Calculated properties

* Sc2GeTe (P4/nmm): r2SCAN unit cell volume 189.0 Å³, number of atoms in the cell 8, volume per atom 23.63 Å³